Computed values

Calculations on NbVCo (No. 74) with r2SCAN yield a reflectance (450 nm) of 59 %, a reflectance (550 nm) of 62 %, a reflectance (633 nm) of 61 % and a reflectance (650 nm) of 61 %.

With r2SCAN, we obtain for VMoNiIr (No. 47) a reflectance (450 nm) of 64 %, a reflectance (550 nm) of 67 %, a reflectance (633 nm) of 65 % and a reflectance (650 nm) of 64 %.

With r2SCAN, we obtain for SrPtZnAl (No. 160) a reflectance (450 nm) of 53 %, a reflectance (550 nm) of 64 %, a reflectance (633 nm) of 68 % and a reflectance (650 nm) of 68 %.

With r2SCAN, we obtain for Sc6Rh5Si (Cmmm) a reflectance (450 nm) of 31 %, a reflectance (550 nm) of 38 %, a reflectance (633 nm) of 53 % and a reflectance (650 nm) of 56 %.

With r²SCAN+rVV10, we obtain for PtIrTe<sub>3</sub> (No. 166) a reflectance (450 nm) of 51 %, a reflectance (550 nm) of 49 %, a reflectance (633 nm) of 50 % and a reflectance (650 nm) of 50 %.

With r2SCAN, we obtain for Pd<sub>5</sub>CuZn<sub>6</sub> (No. 65) a reflectance (450 nm) of 46 %, a reflectance (550 nm) of 57 %, a reflectance (633 nm) of 68 % and a reflectance (650 nm) of 69 %.

With r2SCAN, we obtain for BaRh<sub>2</sub>Sn<sub>3</sub> (No. 63) a reflectance (450 nm) of 46 %, a reflectance (550 nm) of 43 %, a reflectance (633 nm) of 46 % and a reflectance (650 nm) of 47 %.

Calculations on Zr<sub>2</sub>CuAl (No. 38) with r2SCAN yield a reflectance (450 nm) of 40 %, a reflectance (550 nm) of 49 %, a reflectance (633 nm) of 48 % and a reflectance (650 nm) of 49 %.

Calculations on Mg<sub>3</sub>InSn (No. 11) with r2SCAN yield a reflectance (450 nm) of 84 %, a reflectance (550 nm) of 83 %, a reflectance (633 nm) of 83 % and a reflectance (650 nm) of 83 %.

With r²SCAN+rVV10, we obtain for Am<sub>3</sub>Bi (No. 194) a reflectance (450 nm) of 47 %, a reflectance (550 nm) of 49 %, a reflectance (633 nm) of 49 % and a reflectance (650 nm) of 50 %.

With r2SCAN, we obtain for Y<sub>5</sub>ZnSi<sub>2</sub> (No. 140) a reflectance (450 nm) of 38 %, a reflectance (550 nm) of 43 %, a reflectance (633 nm) of 46 % and a reflectance (650 nm) of 48 %.

With r2SCAN, we obtain for La<sub>2</sub>CuAu<sub>3</sub> (No. 25) a reflectance (450 nm) of 42 %, a reflectance (550 nm) of 47 %, a reflectance (633 nm) of 67 % and a reflectance (650 nm) of 70 %.

With r2SCAN, we obtain for RhPdSn2 (Pmc21) a reflectance (450 nm) of 51 %, a reflectance (550 nm) of 54 %, a reflectance (633 nm) of 57 % and a reflectance (650 nm) of 57 %.

With r2SCAN, we obtain for Mg<sub>6</sub>Cu<sub>16</sub>Si<sub>7</sub> (No. 225) a reflectance (450 nm) of 55 %, a reflectance (550 nm) of 62 %, a reflectance (633 nm) of 57 % and a reflectance (650 nm) of 55 %.

Calculations on SrMgTiPt<sub>2</sub> (No. 119) with r2SCAN yield a reflectance (450 nm) of 49 %, a reflectance (550 nm) of 40 %, a reflectance (633 nm) of 49 % and a reflectance (650 nm) of 49 %.

With r2SCAN, we obtain for Pd<sub>2</sub>PtAgAu<sub>4</sub> (No. 123) a reflectance (450 nm) of 50 %, a reflectance (550 nm) of 56 %, a reflectance (633 nm) of 63 % and a reflectance (650 nm) of 64 %.